{"compound": "tetragonal Pt₄Os", "space_group": "No. 87", "method": "SevenNet-l3i5 (machine-learned potential)", "unit cell volume [Å³]": 153.1, "number of formula units Z": 2}
{"compound": "gamma-CuTi", "space_group": "No. 129", "method": "PET-OMat-S (machine-learned potential)", "unit cell volume [Å³]": 57.37, "number of formula units Z": 2}
{"compound": "rhombohedral CdK₄P₂", "space_group": "No. 166", "method": "PBE", "unit cell volume (hexagonal axes) [Å³]": 774.3, "number of formula units Z": 3, "volume per atom [Å³]": 36.87}
{"compound": "rhombohedral Ga₂Ir₃Zr₂", "space_group": "No. 166", "method": "r²SCAN", "unit cell volume (hexagonal axes) [Å³]": 367.2, "number of formula units Z": 3}
{"compound": "TaMoS4", "space_group": "Cm", "method": "PBE+D3(BJ)", "unit cell volume (12 atoms) [Å³]": 213.3}
{"compound": "monoclinic LuLaS₃", "space_group": "No. 11", "method": "MACE-MPA-0+D3(BJ) (machine-learned potential)", "unit cell volume [Å³]": 246.6, "number of atoms in the cell": 10}
{"compound": "tetragonal Nb₂SrBaO₆", "space_group": "No. 123", "method": "PBE", "unit cell volume [Å³]": 137.2, "number of formula units Z": 1}
{"compound": "orthorhombic SiGe", "space_group": "No. 44", "method": "PET-OMat-S (machine-learned potential)", "unit cell volume [Å³]": 185.4, "number of formula units Z": 4, "volume per atom [Å³]": 23.17}